Calculated properties

| Formula | Space group | Functional | Remark | Result |
|---|---|---|---|---|
| tetragonal V2CrRh9 intermetallic | P4/mmm | HSE06 | doubtful | volume of the unit cell (Z = 1) 161.1 Å³ |
| cubic LiAuTe (lithium gold telluride) | F-43m | LDA | - | cell volume V 254.2 Å³; number of formula units Z 4 |
| monoclinic vanadium(II) oxide | P2/c | r²SCAN+U | - | volume of the conventional unit cell (Z = 14) 279.7 Å³ |
| orthorhombic MoCu2Ru2Ni3 intermetallic | Pmm2 | PET-OMat-S (machine-learned potential) | - | cell volume V (8 atoms) 100.4 Å³ |
| orthorhombic ordered Rb0.5Li0.5Cl | Cmcm | r²SCAN0 | - | volume of the conventional unit cell 424.8 Å³; number of atoms in the cell 16 |
| trigonal Mo2WSi3C6 | P3m1 | PET-OMat-S (machine-learned potential) | - | volume of the unit cell 139.3 Å³; number of atoms in the cell 12 |
| trigonal GeSi10C | P3m1 | GFN1-xTB (tight binding) | - | cell volume (Z = 1) 243.7 Å³; volume per atom 20.31 Å³ |
| rhombohedral RbKHg2Br6 (rubidium potassium mercury bromide) | R3 | r²SCAN+rVV10 | - | unit cell volume (hexagonal axes) 973.5 Å³; number of formula units Z 3 |
| tetragonal La2Mg5Si3 (lanthanum magnesium silicide) | P4mm | PBEsol | - | volume of the unit cell (10 atoms) 222.6 Å³ |
| cubic Ta3Ga intermetallic | Pm-3n | r²SCAN | - | volume of the conventional unit cell (Z = 2) 137.2 Å³ |
| trigonal LaZrCo2Ga2 intermetallic | P-3m1 | PBEsol | - | volume of the conventional unit cell (6 atoms) 108.5 Å³ |
| Hf4As2O4BrCl | P1 | PBE | - | volume of the conventional unit cell (12 atoms) 197.8 Å³; volume per atom 16.48 Å³ |
| ZnIn2SeS3 | P1 | r²SCAN+rVV10 | - | unit cell volume 171.1 Å³; number of atoms in the cell 7 |
| tetragonal SnZn4Se5 (tin zinc selenide) | I-4 | PBEsol | - | cell volume V 494.7 Å³; number of formula units Z 2 |
| trigonal Zn6S5Se | P3m1 | PW91 | - | unit-cell volume 246.8 Å³; number of atoms in the cell 12 |
| Ca3ZnN2O | P4/mmm | r²SCAN | - | volume of the unit cell (7 atoms) 107.8 Å³; volume per atom 15.40 Å³ |
| orthorhombic In4Ga4As3P5 | Amm2 | PET-OMAD-S+D3(BJ) (machine-learned potential) | - | unit cell volume 733.9 Å³; number of formula units Z 2 |
| hexagonal Zr2V3Ni intermetallic | P63/mmc | r²SCAN | - | cell volume V 191.2 Å³; number of atoms in the cell 12; volume per atom 15.93 Å³ |
| RuCoNiAl3 | P3m1 | PBEsol | - | cell volume (Z = 1) 72.49 Å³ |
| BaNiGe | Cmce | PBEsol | - | cell volume V (24 atoms) 582.2 Å³ |
| CoAu5 | Cmmm | HSE06 | not the ground state | cell volume (12 atoms) 202.7 Å³; volume per atom 16.89 Å³ |
| tetragonal MgCdGe2As4 | I-4 | r²SCAN | - | conventional cell volume 399.0 Å³; number of atoms in the cell 16; volume per atom 24.94 Å³ |
| orthorhombic Ti2(CN2)N2 | Immm | r²SCAN+rVV10 | - | unit cell volume 172.3 Å³; number of atoms in the cell 14 |
| tetragonal LaNaTa2O7 (lanthanum sodium tantalum oxide) | I-4m2 | PBE | - | unit cell volume 331.5 Å³; number of atoms in the cell 22 |